holmium iron boride Ho3FeB7 [Cmcm] by PBE -> cell volume (Z = 4) 491.9 Å³, volume per atom 11.18 Å³
tetragonal lead titanate [P4mm] by PBEsol -> volume of the conventional unit cell 63.39 Å³, number of formula units Z 1, volume per atom 12.68 Å³
BAlAs2 [P3m1] by PBEsol -> cell volume (Z = 3) 215.6 Å³
germanium dioxide [P-3m1] by LDA -> unit cell volume 31.69 Å³, number of formula units Z 1
Sr4As2O [I4/mmm] by MACE-MPA-0+D3(BJ) (machine-learned potential) -> unit cell volume 377.5 Å³, number of formula units Z 2, volume per atom 26.97 Å³
MnVF5 [Immm] by r2SCAN+U -> cell volume V 191.8 Å³, number of formula units Z 2, volume per atom 13.70 Å³
CaCu4In [F-43m] by r2SCAN -> cell volume V (24 atoms) 371.0 Å³
CdTlAsCl6 [P312] by r2SCAN -> cell volume V (9 atoms) 271.3 Å³
Y-Ni-Sn compound Y2Ni2Sn [Immm] by PBEsol -> unit cell volume (10 atoms) 192.8 Å³, volume per atom 19.28 Å³
InGeO3 [P-31m] by r2SCAN+rVV10 -> unit-cell volume 144.9 Å³, number of formula units Z 2, volume per atom 14.49 Å³
Sr-Pt-Ag compound Sr2PtAg2 [Cmcm] by r2SCAN -> unit cell volume 533.8 Å³, number of atoms in the cell 20
NbGeAs [I4mm] by r2SCAN -> cell volume 98.49 Å³, number of atoms in the cell 6
PdAl6 [Cmcm] by r2SCAN -> volume of the conventional unit cell (28 atoms) 449.7 Å³
silica [C2/c] by PBE -> unit cell volume (Z = 8) 372.1 Å³
Ga3Hg3S3Te2Se [P31m] by r2SCAN+D3(BJ) -> volume of the conventional unit cell 301.7 Å³, number of formula units Z 1
Hf3Nb [Cmcm] by PET-OMat-S (machine-learned potential) -> unit cell volume 342.4 Å³, number of atoms in the cell 16
La4PTeSe2 [P2/m] by PBEsol -> cell volume 228.0 Å³, number of atoms in the cell 8
Sn2HfGeO8 [P2/m] by HSE06 -> volume of the conventional unit cell (12 atoms) 137.1 Å³
niobium phosphide [I41md] by r2SCAN -> conventional cell volume (8 atoms) 127.5 Å³
calcium cobalt gallium germanide Ca2CoGa4Ge2 [I4/mmm] by r2SCAN -> conventional cell volume 340.9 Å³, number of formula units Z 2
rubidium lithium cadmium fluoride RbLiCdF6 [P312] by PBEsol -> cell volume V (9 atoms) 152.0 Å³
lutetium molybdenum boride LuMoB4 [Cmmm] by r2SCAN -> cell volume V (24 atoms) 245.8 Å³, volume per atom 10.24 Å³
indium aluminum nitride In3AlN4 [R3m] by HISS -> conventional cell volume (hexagonal axes) 333.4 Å³, number of formula units Z 3
Nb-Ni-Al compound NbNiAl2 [I-4m2] by r2SCAN -> volume of the unit cell 116.2 Å³, number of atoms in the cell 8
ZnPb2O2Cl2 [C2/m] by r2SCAN+rVV10 -> unit cell volume 276.9 Å³, number of atoms in the cell 14
Ti6Si3N2 [C2/m] by r2SCAN -> conventional cell volume 303.7 Å³, number of atoms in the cell 22
aluminum gallium arsenide Al2Ga3As5 [Imm2] by PBEsol -> volume of the unit cell 455.8 Å³, number of formula units Z 2, volume per atom 22.79 Å³
cesium tin fluoride CsSn2F5 [I4/mmm] by WC -> unit cell volume (16 atoms) 290.9 Å³
copper tin telluride Cu4SnTe4 [P-1] by r2SCAN+rVV10 -> unit cell volume (Z = 8) 1781 Å³
NiBe3 [Pm-3m] by r2SCAN -> cell volume (4 atoms) 33.52 Å³
GaAg3SiO5 [P-3m1] by r2SCAN -> volume of the conventional unit cell (Z = 2) 355.6 Å³
yttrium scandium nitride YScN2 [C2/m] by LDA -> unit cell volume 300.3 Å³, number of formula units Z 6